With r²SCAN with HSE06 band edges, we obtain for germanium incorporated on the phosphorus sublattice in iridium diphosphide in P2$_{1}$/c (site 4e at 0.34 0.62 0.13) an E(0/-) - E$_{VBM}$ of 0.02 eV and an E$_{CBM}$ - E(0/-) of 1.15 eV. Calculations on iron incorporated on the indium sublattice in ordered In$_{0.875}$Al$_{0.125}$P in F$\bar{4}$3m (site 4a at 0 0 0) with r²SCAN+rVV10 with HSE06 band edges yield an E(0/-) - E$_{VBM}$ of 1.07 eV and an E$_{CBM}$ - E(0/-) of 0.63 eV. Calculations on Ca$_{2}$Ni$_{3}$RhGa$_{4}$ in P$\bar{4}$m2 with DFT (r2SCAN) yield an average Bader volume of Ca of 13.3 Å³, an average Bader volume of Ni of 17.2 Å³, an average Bader volume of Rh of 21.1 Å³ and an average Bader volume of Ga of 17.0 Å³. Calculations on Hf2Co3NiSi4 in P-4m2 with DFT (LDA) yield a softest optical mode frequency at q = 0 (negative if unstable) of 90.63 cm-1. Calculations on MgIr$_{2}$Sn in Fm$\bar{3}$m with DFT (r2SCAN) yield a theoretical band gap of 0.00 eV. With r²SCAN + spin-orbit coupling, we obtain for C12H8MnN6O5 in P-1 a magnetocrystalline anisotropy K of 0.0075 MJ/m³ and a magnetic anisotropy energy (MAE) of 0.015 meV per magnetic atom. With DFT (r2SCAN), we obtain for VCrIrAl in F-43m a formation energy from the elements of -0.54 eV/atom. Calculations on electrons as charge carriers in pyrargyrite (silver orthothioantimonite) with HSE06 + spin-orbit coupling yield a Seebeck coefficient (1e+18 cm⁻³ doping, 900 K) of -653 μV/K, a Seebeck coefficient (1e+19 cm⁻³ doping, 900 K) of -456 μV/K, a Seebeck coefficient (1e+20 cm⁻³ doping, 900 K) of -264 μV/K and a Seebeck coefficient (1e+21 cm⁻³ doping, 900 K) of -104 μV/K.